DFT results

HSE06 gives TaAlZn2N4 in I-4, No. 82 a cell volume V of 192.5 Å³ and a number of atoms in the cell of 16.
sX-LDA predicts that ZrTe in I41md, No. 109 has a cell volume V of 185.8 Å³ and a number of atoms in the cell of 8.
r²SCAN gives Ga3Zn3Ta in R-3m, No. 166 a cell volume V (hexagonal axes) of 348.6 Å³, a number of atoms in the cell of 21 and a volume per atom of 16.60 Å³.
r²SCAN+U gives YbGe2VO7 in P1, No. 1 a cell volume V (Z = 1) of 136.2 Å³.
r²SCAN gives Pd4CuAuSn4 in C2/m a cell volume V of 382.5 Å³, a number of formula units Z of 2 and a volume per atom of 19.13 Å³.
r²SCAN+rVV10 predicts that V3O7 in C2/c, No. 15 has a cell volume V (Z = 4) of 398.0 Å³.
r²SCAN gives ThAl2CdO6 in R32, No. 155 a cell volume V (hexagonal axes) of 313.5 Å³ and a number of formula units Z of 3.
r²SCAN gives YTa2B6 in P6/mmm a cell volume V (9 atoms) of 88.92 Å³.
vdW-DF-cx gives TiTa2Mo2Se10 in P3m1, No. 156 a cell volume V of 315.9 Å³, a number of atoms in the cell of 15 and a volume per atom of 21.06 Å³.
HSE06 predicts that Cd5SeS2Te2 in Cm, No. 8 has a cell volume V of 596.5 Å³ and a number of formula units Z of 2.
PBEsol gives NiPtSi in Pm, No. 6 a cell volume V of 114.6 Å³ and a number of atoms in the cell of 9.
SevenNet-l3i5 (machine-learned potential) gives layered perovskite RuSr2O4 a cell volume V (14 atoms) of 197.2 Å³ and a volume per atom of 14.08 Å³.
r²SCAN gives KNaRu4As4 in P4/mmm a cell volume V of 196.6 Å³, a number of formula units Z of 1 and a volume per atom of 19.66 Å³.
rev-vdW-DF2 predicts that Pt2Ge in I4/mmm, No. 139 has a cell volume V (Z = 2) of 101.6 Å³.
PBEsol gives BaSr4 in R-3m a cell volume V (hexagonal axes) of 799.3 Å³ and a number of formula units Z of 3.
PBEsol gives xenotime-type LuPO4 a cell volume V of 274.8 Å³ and a number of formula units Z of 4.
PBEsol gives BaRuPtO6 in P-31m a cell volume V of 266.1 Å³, a number of atoms in the cell of 18 and a volume per atom of 14.79 Å³.
HSE06 gives SnGeS4 in I-4 a cell volume V (12 atoms) of 325.6 Å³.
r²SCAN gives NbHf2Sc in Pmm2, No. 25 a cell volume V (4 atoms) of 86.07 Å³.
PBEsol predicts that TiHf2N3 in R32, No. 155 has a cell volume V (hexagonal axes, Z = 3) of 198.8 Å³.
PBEsol predicts that ZnCu2GeTe4 in Aem2, No. 39 has a cell volume V of 858.2 Å³, a number of formula units Z of 4 and a volume per atom of 26.82 Å³.
WC predicts that SnSrSe2 in P4/mmm, No. 123 has a cell volume V (4 atoms) of 112.4 Å³ and a volume per atom of 28.10 Å³.
r²SCAN+rVV10 predicts that TaSb7Se13 in R3m has a cell volume V (hexagonal axes, 63 atoms) of 2030 Å³.
PET-OMat-S (machine-learned potential) gives InYSe2 in R-3m, No. 166 a cell volume V (hexagonal axes) of 347.0 Å³, a number of formula units Z of 3 and a volume per atom of 28.92 Å³.
PBEsol gives Pt3La3Sb4 in I-43d, No. 220 a cell volume V (Z = 4) of 977.4 Å³ and a volume per atom of 24.43 Å³.
rVV10 predicts that W3MoSe8 in P-6m2 has a cell volume V of 256.4 Å³, a number of formula units Z of 1 and a volume per atom of 21.37 Å³.
r²SCAN+rVV10 gives RuMg2H6 in Fm-3m, No. 225 a cell volume V of 285.8 Å³ and a number of formula units Z of 4.
r²SCAN+rVV10 gives alpha-HfNBr a cell volume V (6 atoms) of 126.0 Å³ and a volume per atom of 21.00 Å³.
HSE06 gives La2MgSiO6 in I4/m, No. 87 a cell volume V (Z = 2) of 219.2 Å³.
r²SCAN+rVV10 gives Ge2TeSe in R3m, No. 160 a cell volume V (hexagonal axes) of 300.4 Å³ and a number of atoms in the cell of 12.
PBEsol gives MgAuZn2 in P63mc a cell volume V of 133.8 Å³, a number of atoms in the cell of 8 and a volume per atom of 16.73 Å³.
r²SCAN gives ThNiCu in Pmma a cell volume V of 112.2 Å³ and a number of formula units Z of 2.